Calculated properties

amorphous Zr83Hf17 oxide by r²SCAN+rVV10 (remark: a learned potential made the glass) → average Hf Born effective charge Z* 5.13 e, average O Born effective charge Z* -2.57 e, average Zr Born effective charge Z* 5.14 e
Ta16AgAu in C2/m by PBEsol → density of states N(E) averaged over approximately EF ± 0.4 eV 0.853 states/eV per atom
Hf2Se3S3 in Pm, holes by HSE06 + spin-orbit coupling → highest power factor normalised by the relaxation time at 300 K 6.8 ×10¹⁰ W/(m K² s), highest power factor normalised by the relaxation time at 600 K 14 ×10¹⁰ W/(m K² s), highest power factor normalised by the relaxation time at 900 K 20 ×10¹⁰ W/(m K² s)
MgNiF4 in I41md by r²SCAN+U (remark: without LO-TO splitting) → highest Γ-point phonon frequency 534 cm⁻¹
Ca2LaAg in P4mm by r²SCAN → modulus of elasticity in shear 14.6 GPa, tensile modulus 36.9 GPa, Poisson ratio (ν) 0.26, crystal density 3.96 g cm⁻³, bulk modulus (K) 25.8 GPa, universal anisotropic index 0.30
CsAsOF4 in P21/c by r²SCAN → hole effective mass along the a axis 11 m_e
VMnP2 in Pmc21 by r²SCAN → PDOS(EF) of vanadium 3d orbitals per eV per atom of V 0.75, PDOS(EF) of manganese 3d orbitals per eV per atom of Mn 0.75, PDOS(EF) of phosphorus 3p orbitals per eV per atom of P 0.15
YNiSn4 in Cmmm by r²SCAN → Bader volume averaged over Y sites 17.3 Å^3, Bader volume averaged over Ni sites 14.4 Å^3, Bader volume averaged over Sn sites 27.0 Å^3
calcium ferrite-type CaAl2O4, O vacancy hopping, ion charge: -2, path: the easiest that leads in all three directions by r²SCAN on a learned potential's paths → Em (3D) 1.43 eV
KBiSeTe in R3m by PET-MAD-S 1.6 (machine-learned potential) (remark: without LO-TO splitting) → highest Γ-point phonon frequency 143 cm⁻¹
NiRh8 in I4/mmm by r²SCAN → free-carrier plasma frequency 4.90 eV, √⟨v_F²⟩ 2.96 ×10⁵ m/s, resistivity–mean free path product (ρλ) 6.73 ×10⁻¹⁶ Ω m², min. plasma freq. 4.89 eV, ωp,max 4.92 eV, best-axis ρλ 6.50 ×10⁻¹⁶ Ω m²
La2RuIrIn4 in Amm2 by r²SCAN → calculated Eg 0.00 eV
KSc2F7 in Cmmm by HSE06+BSE → binding energy E_bind of the lowest momentum-direct exciton 2.258 eV, EX (lowest bright state) 6.705 eV, real part of the complex refractive index at 589 nm with excitonic effects 1.610
largely disordered CuTi electrode on hafnium oxide by r²SCAN with HSE06 band edges (remark: a learned potential made the glass; doubtful) → hole barrier height 4.205 eV
ordered ZnGa0.75Al0.25 in C2/m by r²SCAN → calculated Eg 0.00 eV
zinc monoarsenide in P-1 by r²SCAN → stiffness coefficient c45 -7.2 GPa, stiffness coefficient c46 0.8 GPa, stiffness coefficient c56 4.9 GPa
rhombohedral antimony, +1.12% [1-100]/[0001] shear strain by HSE06 → lowest ω_opt(Γ) (< 0 if imaginary) 128.0 cm⁻¹
Ag2AuAsS4 in I-4, holes by r²SCAN + spin-orbit coupling (remark: The undoped crystal's own electrons and holes change the coefficient by 10 μV/K or more up to 10¹⁸ per cm³ at 300 K, up to 10¹⁹ at 600 K and up to 10²⁰ at 900 K, and the second set's often at heavier doping and lower temperature too. Those values, of which some even have their sign reversed, hang on the gap, and on giving electrons and holes the same relaxation time. r2SCAN usually makes a gap too narrow. HSE06 gives these bands a gap of 0.83 eV) → Seebeck coefficient (1e+18 cm⁻³ doping, 900 K) -82 μV/K, Seebeck coefficient (1e+19 cm⁻³ doping, 900 K) -39 μV/K, Seebeck coefficient (1e+20 cm⁻³ doping, 900 K) 281 μV/K, Seebeck coefficient (1e+21 cm⁻³ doping, 900 K) 199 μV/K
TiGe7O16 in P-4 by r²SCAN → r2SCAN Boltzmann-transport lattice thermal conductivity κl along the best-conducting direction at 300 K 7.28 W/(m K)
Hg2ZnTe3 in Cc, (22-1)-oriented surface by r²SCAN → surface formation energy 0.25 J/m²
Ca2Cu in Pnma by r²SCAN+rVV10 → stiffness coefficient c44 10.2 GPa, stiffness coefficient c55 14.0 GPa, stiffness coefficient c66 17.5 GPa
BaCu3Ga2 in C2/m by r²SCAN → free-carrier plasma frequency 3.94 eV, √⟨v_F²⟩ 4.94 ×10⁵ m/s, resistivity–mean free path product (ρλ) 17.4 ×10⁻¹⁶ Ω m², min. plasma freq. 2.39 eV, ωp,max 4.63 eV, best-axis ρλ 13.3 ×10⁻¹⁶ Ω m²
silicon(111) contacted by Y5Sn3 by r²SCAN → energy per unit interface area 0.23 J/m²
Hf3Si in I4/mmm, (100)-oriented surface, t_film = 6.2 Å by r²SCAN → surface formation energy 1.78 J/m²